When MgPd2Sn2 (Pmmn) is calculated with r2SCAN, the ε1 at 633 nm is -8.6 and the imaginary dielectric function ε2(633 nm) is 18.